First-principles data

cesium manganese tribromide [P6₃/mmc] by optB88-vdW => elastic constant C33 42.4 GPa, elastic constant C44 4.7 GPa, elastic constant C66 10.6 GPa [measured: C33 39.3 GPa (single crystal, 298 K, ultrasonic phase comparison), C44 2.9 GPa (single crystal, 298 K, ultrasonic phase comparison)]
RbSbBrF₃ [P-1], tin atom occupying an antimony lattice site by r²SCAN with HSE06 band edges => ZPL energy for electron capture by the 0 charge state 3.12 eV, lattice relaxation energy for electron capture by the 0 charge state 1.49 eV, average phonon energy ⟨ħω⟩ for electron trapping at a defect of charge 0 33 meV, lower-bound Huang-Rhys factor for capture of an electron by the defect with charge 0 44.6, classical energy barrier to non-radiative electron capture by the defect in charge state 0 0.44 eV, peak photon energy emitted if electron capture by the 0 charge state is radiative 1.63 eV